DFT results

When Sc₆In₂C (Fm3̄m) is calculated with r2SCAN (remark: metallic, and in good metals electrons carry most of the heat), the B/G is 1.44, the speed of sound (longitudinal) is 5.70 km/s, the vt is 3.42 km/s, the average speed of sound is 3.79 km/s, the Debye temperature θD is 410 K and the minimum lattice thermal conductivity κ_min is 0.92 W/mK. We ran r²SCAN and r²SCAN+rVV10 on BiGaTe (Pm) and found that its refractive index for light polarized at θ = 75° from z and φ = 0° from x is 2.960, its refractive index for light polarized at θ = 15° from z and φ = 180° from x is 3.054 and its n (E ∥ b) is 3.464. When the (011̄2) surface of Sc₃Hf₅N₈ (R3̄m) is calculated with the study of adsorption in HSE06 (starting from r²SCAN's structures) (remark: on one of two sides that nearly tie), the E_ads(H) from HSE06 is -0.60 eV, the E_ads(S) from HSE06 is -1.68 eV and the HSE06 adsorption energy of H relative to that of S is 1.09 eV. When Fe₆RhPt (P4/mmm) is calculated with r2SCAN, the ⟨V_Bader⟩(Fe) is 11.2 Å3, the ⟨V_Bader⟩(Rh) is 16.5 Å3 and the ⟨V_Bader⟩(Pt) is 18.6 Å3.